At the HSE level, tetragonal BaAg<sub>2</sub>GaSe<sub>4</sub> in I-42m, No. 121 shows a formation energy of -0.88 eV/atom.
At the r²SCAN level, monoclinic NaCr<sub>3</sub>V<sub>2</sub>Se<sub>8</sub> in C2/m, No. 12 shows an energy above hull of 22 meV/atom, a cohesive energy of 3.89 eV/atom and a density of 5.12 g/cm³.
According to r²SCAN, Sc8C3NS3 in R-3m (remark: metallic, and in good metals electrons carry most of the heat) has a bulk over shear modulus of 1.34, a longitudinal sound speed of 8.38 km/s, a transverse sound speed of 5.12 km/s, a mean sound speed of 5.66 km/s, a Debye temperature of 674 K and a minimum lattice thermal conductivity of 1.7 W/(m K).
According to r²SCAN+rVV10, tetragonal Rb<sub>2</sub>GeBr<sub>4</sub> in I4/mmm, No. 139 has an energy above hull of 28 meV/atom, a cohesive energy of 3.06 eV/atom and a density of 3.75 g/cm³.
At the LDA level, NbAg2 in P6/mmm (+3.38% shear strain between [0001] and [1-100]) shows a density of states within about 0.2 eV of the Fermi level of 0.308 states/eV per atom, a mean Fermi velocity of 5.144 10⁵ m/s, an energy relative to the unstrained cell of 2.547 meV/atom and a shear stress of 1.487 GPa.
According to r²SCAN+U, monoclinic Y<sub>5</sub>W<sub>2</sub>O<sub>12</sub> in C2/m, No. 12 has a site moments (W) of 0.18 μB.
According to r²SCAN, Ba2Zn4InGe3 in P-4m2 has a nearest neighbours (Zn–Ge) of 2.56 Å, a nearest neighbours (Zn–In) of 2.74 Å and a nearest neighbours (Ba–Ge) of 3.42 Å.
At the HSE06 with spin–orbit coupling level, orthorhombic FeAs<sub>2</sub> in Pnnm, No. 58 shows a undoped Seebeck coefficient (b, 900 K) of 706 μV/K.
At the r²SCAN level, NbNi2B2 in Cmc21 shows a mean Bader charge (Nb) of 1.56 e, a mean Bader charge (Ni) of -0.19 e and a mean Bader charge (B) of -0.59 e.
According to r²SCAN+U, triclinic MgHfV<sub>2</sub>O<sub>6</sub> in P1, No. 1 has a formation energy of -2.99 eV/atom.
According to r²SCAN, the Ru<sub>2</sub>Si/6H-SiC(000-1) metal-semiconductor junction has an interface energy of 1.50 J/m².
At the r²SCAN+rVV10 level, monoclinic Ba<sub>5</sub>Bi<sub>2</sub>O<sub>2</sub> in C2/m, No. 12 shows a field gradient Vzz (Bi) of 3.81 ×10²¹ V/m², a field gradient's asymmetry (Bi) of 0.01, a quadrupole coupling size (Bi) of 38.9 MHz, a highest NQR line (Bi) of 6.48 MHz, a field gradient Vzz (O) of 1.06 ×10²¹ V/m² and a field gradient's asymmetry (O) of 0.44.